Calculated properties

Calculations on Ni7MoO16 [P-1, #2] with r²SCAN yield a volume of the conventional unit cell of 255.1 Å³ and a number of formula units Z of 1. Calculations on NaAgCdS2 [P3m1, #156] with r²SCAN yield a conventional cell volume of 108.5 Å³ and a number of atoms in the cell of 5. With DFT-LDA, we obtain for tetragonal ZrH2 a unit cell volume of 52.86 Å³, a number of atoms in the cell of 6 and a volume per atom of 8.810 Å³. Calculations on MgZn3S2Se2 [R-3m, #166] with HSE yield a cell volume V (hexagonal axes) of 430.8 Å³ and a number of formula units Z of 3. With r²SCAN, we obtain for Mg4Ir7Ge6 [Im-3m] a unit-cell volume (Z = 2) of 529.7 Å³ and a volume per atom of 15.58 Å³. Calculations on RbScIn2Cl6 [R3, #146] with GGA-PBEsol yield a cell volume (hexagonal axes, 30 atoms) of 946.8 Å³ and a volume per atom of 31.56 Å³. Calculations on K4Cu3F10 [I4/mmm, #139] with r2SCAN+U yield a unit cell volume (Z = 2) of 476.0 Å³ and a volume per atom of 14.00 Å³. With GGA-PBE, we obtain for ordered Mg0.5Cd0.5S0.5Se0.5 [P3m1, #156] a conventional cell volume of 105.4 Å³, a number of atoms in the cell of 4 and a volume per atom of 26.35 Å³. Calculations on NaAlSe2 [I4/mcm, #140] with r2SCAN+rVV10 yield a cell volume V of 361.6 Å³ and a number of formula units Z of 4. With GGA-PBE, we obtain for InAl2NP2 [I-4m2, #119] a volume of the unit cell of 217.8 Å³ and a number of formula units Z of 2. Calculations on Ru2NiPdP2 [P-4m2, #115] with vdW-DF-C09 yield a cell volume of 81.65 Å³, a number of formula units Z of 1 and a volume per atom of 13.61 Å³. Calculations on Gd2AgIn3 [Pmm2, #25] with r²SCAN yield a cell volume V of 148.5 Å³ and a number of formula units Z of 1. Calculations on LiCl [F-43m, #216] with SCAN+rVV10 yield a cell volume V (8 atoms) of 158.6 Å³. Calculations on YbAmO4 [R-3m, #166] with r²SCAN yield a cell volume (hexagonal axes, Z = 3) of 221.8 Å³. With r2SCAN+rVV10, we obtain for LaCmO2Br2 [P4mm, #99] a unit cell volume of 123.6 Å³ and a number of atoms in the cell of 6. Calculations on Cd2Mg2SSe3 [P3m1, #156] with LAK yield a unit cell volume of 220.2 Å³ and a number of formula units Z of 1.